Q: What does DFT (r2SCAN) give for Ba2CeMnO6 [Fm-3m]?
A: The magnetic moment is 0.00 μB per formula unit.

Task: estimate the DFT (r2SCAN) result for GdOs₃B₂ [P6/mmm].
Answer: magnetic moment 6.70 μB per formula unit

Task: estimate the r2SCAN+rVV10 result for YB [P6₃/mmc] (remark: the magnetic order is undecided).
Answer: magnetic moment 0.07 μB per formula unit

Task: estimate the r2SCAN+rVV10 result for Lu₂Pd₂Pb [Cmmm].
Answer: magnetic moment 0.00 μB per formula unit

Q: What does r2SCAN+U give for Na₃Li₃V₂F₁₂ [R3̄c]?
A: The magnetic moment is 4.0 μB per formula unit.

Task: estimate the DFT (r2SCAN) result for Ru2TaIn [Fm-3m].
Answer: magnetic moment 0.00 μB per formula unit

Q: What does r2SCAN+U give for FeAlF6 [Imma]?
A: The magnetic moment is 0.00 μB per formula unit.

Q: What does r2SCAN+U give for LiFe2GaRh2O8 [P43212]?
A: The magnetic moment is 0.00 μB per formula unit.